DFT results

r2SCAN meta-GGA run on NiSb2 with Pt on 1 of 8 Ni sites and Bi on 5 of 16 Sb sites (remark: it fails the test of stability) finished: volume change on forming from the elements = -13.6 %, heat of formation = -0.164 eV/atom, energy above competing phases = 0.057 eV/atom
r2SCAN meta-GGA run on Pd5Bi2(s) finished: volume change on forming from the elements = -14.8 %, heat of formation = -179.9 kJ/mol, energy above competing phases = -5.60 kJ/mol, Young's modulus = 79.9 GPa, bulk modulus = 124 GPa, shear modulus = 29 GPa
r2SCAN meta-GGA run on Zn-substituted AuSn4 (2 of 4 Au sites) finished: volume change on forming from the elements = 0.664 %, heat of formation = 0.00192 eV/atom, energy above competing phases = 0.060 eV/atom
r2SCAN meta-GGA run on NiSn with zinc occupying 1 out of 10 nickel sites and lead occupying 4 out of 10 tin sites (remark: it fails the test of stability) finished: volume change on forming from the elements = -9.61 %, heat of formation = -0.114 eV/atom, energy above competing phases = 0.098 eV/atom
r2SCAN meta-GGA run on Sb-substituted PtAl (1 of 12 Al sites) (remark: it fails the test of stability) finished: volume change on forming from the elements = -8.19 %, heat of formation = -0.997 eV/atom, energy above competing phases = 0.064 eV/atom
r2SCAN meta-GGA run on PdGa with Al on 5 of 12 Ga sites finished: volume change on forming from the elements = -11.0 %, heat of formation = -0.775 eV/atom, energy above competing phases = 0.0013 eV/atom
r2SCAN meta-GGA run on Pt3In with Co on 2 of 15 Pt sites and Sb on 1 of 5 In sites finished: volume change on forming from the elements = -10.52 %, heat of formation = -0.3600 eV/atom, energy above competing phases = 0.0430 eV/atom
r2SCAN meta-GGA run on Cu3Sn with platinum occupying 3 out of 30 copper sites and bismuth occupying 2 out of 10 tin sites (remark: it fails the test of stability) finished: volume change on forming from the elements = -9.35 %, heat of formation = -0.0276 eV/atom, energy above competing phases = 0.095 eV/atom
r2SCAN meta-GGA run on Cu6Sn5 with Ag on 2 of 12 Cu sites and Ga on 1 of 10 Sn sites finished: volume change on forming from the elements = -4.59 %, heat of formation = -0.0200 eV/atom, energy above competing phases = 0.035 eV/atom
r2SCAN meta-GGA run on PtPb2(s) finished: volume change on forming from the elements = -7.93 %, heat of formation = -49.5 kJ/mol, energy above competing phases = 16.5 kJ/mol, Young's modulus = 45.9 GPa, bulk modulus = 83 GPa, shear modulus = 16 GPa
r2SCAN meta-GGA run on Ni-substituted Ag9In4 (18 of 36 Ag sites) (remark: it fails the test of stability) finished: volume change on forming from the elements = -9.55 %, heat of formation = -0.0353 eV/atom, energy above competing phases = 0.102 eV/atom
r2SCAN meta-GGA run on Pt2In3(s) finished: volume change on forming from the elements = -8.05 %, heat of formation = -289.5 kJ/mol, energy above competing phases = 0.70 kJ/mol, Young's modulus = 126 GPa, bulk modulus = 128 GPa, shear modulus = 47 GPa
r2SCAN meta-GGA run on Ga-substituted AuIn2 (2 of 14 In sites) finished: volume change on forming from the elements = 1.24 %, heat of formation = -0.287 eV/atom, energy above competing phases = 0.012 eV/atom
r2SCAN meta-GGA run on Au3In2 with palladium occupying 4 out of 12 gold sites and tin occupying 1 out of 8 indium sites finished: volume change on forming from the elements = -1.37 %, heat of formation = -0.332 eV/atom, energy above competing phases = 0.0098 eV/atom
r2SCAN meta-GGA run on FeSn2 with copper occupying 2 out of 8 iron sites and antimony occupying 6 out of 16 tin sites (remark: it fails the test of stability) finished: volume change on forming from the elements = -13.3 %, heat of formation = 0.131 eV/atom, energy above competing phases = 0.16 eV/atom
r2SCAN meta-GGA run on FeSn with cobalt occupying 4 out of 12 iron sites and indium occupying 5 out of 12 tin sites (remark: it fails the test of stability) finished: volume change on forming from the elements = -6.39 %, heat of formation = 0.00393 eV/atom, energy above competing phases = 0.082 eV/atom
r2SCAN meta-GGA run on Zn-substituted Ni3Ga7 (7 of 14 Ga sites) (remark: it fails the test of stability) finished: volume change on forming from the elements = -4.13 %, heat of formation = -0.142 eV/atom, energy above competing phases = 0.18 eV/atom
r2SCAN meta-GGA run on Au-substituted AgZn (2 of 10 Ag sites) finished: volume change on forming from the elements = -2.31 %, heat of formation = -0.0807 eV/atom, energy above competing phases = 0.0035 eV/atom
r2SCAN meta-GGA run on Ag-substituted Ni3Sn2 (5 of 12 Ni sites) (remark: it fails the test of stability) finished: volume change on forming from the elements = -9.31 %, heat of formation = -0.1005 eV/atom, energy above competing phases = 0.094 eV/atom
r2SCAN meta-GGA run on NiAl with Co on 1 of 10 Ni sites and In on 3 of 10 Al sites (remark: it fails the test of stability) finished: volume change on forming from the elements = -13.3 %, heat of formation = -0.452 eV/atom, energy above competing phases = 0.077 eV/atom
r2SCAN meta-GGA run on Al-substituted Pt5Ga3 (4 of 9 Ga sites) finished: volume change on forming from the elements = -9.19 %, heat of formation = -0.7537 eV/atom, energy above competing phases = 0.0116 eV/atom
r2SCAN meta-GGA run on NiIn finished: volume change on forming from the elements = -7.49 %, heat of formation = -43.0 kJ/mol, energy above competing phases = -7.0 kJ/mol, Young's modulus = 151 GPa, bulk modulus = 117 GPa, shear modulus = 59 GPa
r2SCAN meta-GGA run on Cu3Sn with Ag on 15 of 30 Cu sites (remark: it fails the test of stability) finished: volume change on forming from the elements = -6.44 %, heat of formation = 0.0316 eV/atom, energy above competing phases = 0.058 eV/atom
r2SCAN meta-GGA run on Ni2In3 with copper occupying 1 out of 8 nickel sites and tin occupying 4 out of 12 indium sites finished: volume change on forming from the elements = -11.5 %, heat of formation = -0.164 eV/atom, energy above competing phases = 0.041 eV/atom
r2SCAN meta-GGA run on Cu9Al4 with Pd on 14 of 36 Cu sites (remark: it fails the test of stability) finished: volume change on forming from the elements = -3.76 %, heat of formation = -0.463 eV/atom, energy above competing phases = 0.070 eV/atom
r2SCAN meta-GGA run on Ga-substituted Co3Sn2 (4 of 8 Sn sites) finished: volume change on forming from the elements = -9.76 %, heat of formation = 0.000423 eV/atom, energy above competing phases = 0.079 eV/atom
r2SCAN meta-GGA run on Pt2Al3(s) finished: volume change on forming from the elements = 1.74 %, heat of formation = -522.5 kJ/mol, energy above competing phases = -28.70 kJ/mol, Young's modulus = 221.200 GPa, bulk modulus = 168.7 GPa, shear modulus = 86.3 GPa
r2SCAN meta-GGA run on Ag3In(s) finished: volume change on forming from the elements = -6.12 %, heat of formation = -15.88 kJ/mol, energy above competing phases = 1.72 kJ/mol
r2SCAN meta-GGA run on Pd2Al finished: volume change on forming from the elements = -5.98 %, heat of formation = -242.7 kJ/mol, energy above competing phases = -15.6 kJ/mol, Young's modulus = 156 GPa, bulk modulus = 174 GPa, shear modulus = 58 GPa
r2SCAN meta-GGA run on AgIn with gold occupying 2 out of 10 silver sites and bismuth occupying 5 out of 10 indium sites (remark: it fails the test of stability) finished: volume change on forming from the elements = -2.66 %, heat of formation = 0.0489 eV/atom, energy above competing phases = 0.16 eV/atom
r2SCAN meta-GGA run on AuSn2 with Ag on 3 of 8 Au sites and Al on 5 of 16 Sn sites (remark: it fails the test of stability) finished: volume change on forming from the elements = 4.64 %, heat of formation = -0.0676 eV/atom, energy above competing phases = 0.13 eV/atom
r2SCAN meta-GGA run on Bi-substituted Ag3In (2 of 5 In sites) finished: volume change on forming from the elements = -6.58 %, heat of formation = 0.0217 eV/atom, energy above competing phases = 0.049 eV/atom